We ran r2SCAN on Cu2TlSbS4 in C222, no. 21 and found that its Λ50 at 300 K (phonon BTE, r2SCAN) is 3.0 nm and its four-phonon (4ph) share of scattering among the phonons responsible for heat transport at 300 K from the Peierls–Boltzmann equation in r2SCAN is 26.2 %.